Crystal  Symmetry  Functional  Result
Ir₂PdNiSi₂Ge₂  Pm  DFT (LDA)  unit cell volume 113.5 Å³; number of formula units Z 1; volume per atom 14.19 Å³
NbRh₂Cu  Fm3̄m  DFT-PBEsol  unit cell volume (16 atoms) 223.7 Å³
Ti₄Os₃Be  Im3̄m  DFT-r2SCAN  unit cell volume 229.3 Å³; number of atoms in the cell 16; volume per atom 14.33 Å³
TaMoW₂  P2/m  DFT-HSE06  unit cell volume 64.61 Å³; number of formula units Z 1; volume per atom 16.15 Å³
Ba₂InPO₆  Fm3̄m  DFT-HSE06  unit cell volume (40 atoms) 489.2 Å³
Hf₃S₄  Cmmm  DFT-r2SCAN  unit cell volume 264.6 Å³; number of atoms in the cell 14
Al₂AsSb  Pmc2₁  DFT-HSE06  unit cell volume 207.9 Å³; number of formula units Z 2
TiMoSi₂  Pmn2₁  TM  unit cell volume 114.2 Å³; number of formula units Z 2; volume per atom 14.27 Å³
Na₂Cu₂CrTe₄  C2/m  DFT-PBEsol  unit cell volume (18 atoms) 423.4 Å³; volume per atom 23.52 Å³
Sc₃RuGa₃Ge₂  P6̄2m  SevenNet-0 (machine-learned potential)  unit cell volume (Z = 1) 155.8 Å³
LiAg₄Br₅  I4/m  r2SCANh  unit cell volume (Z = 2) 474.5 Å³
BaAgAs  P63/mmc  r2SCAN+rVV10  unit cell volume 163.8 Å³; number of formula units Z 2
AlInCr2O8  P-3m1  SevenNet-l3i5 (machine-learned potential)  unit cell volume (12 atoms) 179.9 Å³
Al₆Si₅  R3̄c  PET-MAD-S 1.6 (machine-learned potential)  unit cell volume (hexagonal axes, Z = 6) 1269 Å³
LaPt4CuAl2  C2/m  PET-OMat-S (machine-learned potential)  unit cell volume 282.3 Å³; number of atoms in the cell 16
Ni4BC  P4/mmm  vdW-DF-cx  unit cell volume (Z = 1) 54.76 Å³
Li2NiO2  Immm  PET-OMat-S (machine-learned potential)  unit cell volume 97.66 Å³; number of atoms in the cell 10
Cs₂Li₂NiPdSe₄  Pmm2  PET-OMat-S (machine-learned potential)  unit cell volume 305.6 Å³; number of formula units Z 1
YCuSi  P-6m2  PET-OMat-S (machine-learned potential)  unit cell volume (Z = 1) 56.57 Å³
CsRb3Cl4  Cmmm  r2SCAN+rVV10  unit cell volume (16 atoms) 587.2 Å³; volume per atom 36.70 Å³
Rb₂ZrTe₃  P2₁/c  DFT-r2SCAN  unit cell volume 955.9 Å³; number of formula units Z 4
sodium tetrafluoroborate (NaBF₄)  P6₂22  r2SCAN+rVV10  unit cell volume (18 atoms) 239.9 Å³; volume per atom 13.33 Å³
CaZnAl₄  F4̄3m  DFT-r2SCAN  unit cell volume 467.5 Å³; number of atoms in the cell 24
K4OBr2  I4/mmm  DFT-r2SCAN  unit cell volume 438.9 Å³; number of formula units Z 2
Zr6CuGa  Pm-3  DFT-r2SCAN  unit cell volume 162.6 Å³; number of formula units Z 1
scandium tantalate (ScTaO₄)  Cmmm  DFT-PBEsol  unit cell volume 142.0 Å³; number of atoms in the cell 12; volume per atom 11.83 Å³
C13H18BF4NO2  P21  r2SCAN+rVV10  unit cell volume (78 atoms) 687.2 Å³
MnVO3  P-1  r2SCAN+U  unit cell volume (Z = 2) 106.1 Å³
Ni₂HfGe₂  I4/mmm  SevenNet-0 (machine-learned potential)  unit cell volume (Z = 2) 147.8 Å³; volume per atom 14.78 Å³
ReMo₃S₈  Imm2  r2SCAN+rVV10  unit cell volume 432.0 Å³; number of formula units Z 2; volume per atom 18.00 Å³
TlW(PO₄)₂  P1̄  r2SCAN+U  unit cell volume 177.5 Å³; number of formula units Z 1
FeVO4  I41md  r2SCAN+U  unit cell volume (Z = 4) 241.7 Å³